Simulation summary

## Os2ScB (space group Cmcm)
r2SCAN results
bulk modulus B_0: 242 GPa

## SnPdNiMg (space group F-43m)
r2SCAN results
ω_p: 6.89 eV
RMS Fermi velocity: 8.31 ×10⁵ m/s
product of resistivity and mean free path: 8.70 ×10⁻¹⁶ Ω m²

## Zn2Pt5Ni (space group Pbam)
r2SCAN results
magnetization M: 0.00 Bohr magnetons per atom

## P63/mmc Zn(0001)/F-43m ZnS(100) interface
r2SCAN+rVV10 results
shortest interfacial contact distance: 2.52 Å
interfacial dipole: -0.368 eV